First-principles data

When tetragonal Ga₄NAs₂Sb [I4̄, tetragonal] is calculated with PET-MAD-S 1.6 (machine-learned potential), the unit cell volume (Z = 2) is 330.2 Å³.
When CdHgSe2 [P-4m2] is calculated with PBE, the unit cell volume (4 atoms) is 122.5 Å³ and the volume per atom is 30.62 Å³.
When Na2Ca(O2)2 [Fddd] is calculated with HSE06, the unit cell volume (56 atoms) is 814.8 Å³.
When V5GaC2 [I4/mcm] is calculated with PBE, the unit cell volume (32 atoms) is 356.2 Å³.
When orthorhombic Ru₆Ti₅Sb [Immm, orthorhombic] is calculated with SevenNet-l3i5 (machine-learned potential), the unit cell volume is 359.9 Å³ and the number of formula units Z is 2.
We ran PBE+D3(BJ) on tetragonal BiI₂ [I4/mmm, tetragonal] and found that its unit cell volume (6 atoms) is 201.8 Å³.
We ran r2SCAN+D4 on orthorhombic CuSe₃Br [Pmna, orthorhombic] and found that its unit cell volume (Z = 4) is 506.2 Å³.
When tetragonal Be₂TeO [P4̄m2, tetragonal] is calculated with PBEsol, the unit cell volume (4 atoms) is 52.87 Å³.
When monoclinic Al₄FeZr₅ [Cm, monoclinic] is calculated with r2SCAN, the unit cell volume (40 atoms) is 748.4 Å³ and the volume per atom is 18.71 Å³.
We ran r2SCAN+D3(BJ) on Hf2Ti2Se7Te [Pm] and found that its unit cell volume is 292.0 Å³ and its number of formula units Z is 1.
We ran r2SCAN+SOC on cubic AgAuCaSr [F4̄3m, cubic] and found that its unit cell volume is 418.6 Å³, its number of formula units Z is 4 and its volume per atom is 26.17 Å³.
When monoclinic PdIr₄ [C2/m, monoclinic] is calculated with PET-OMat-S (machine-learned potential), the unit cell volume (10 atoms) is 146.5 Å³.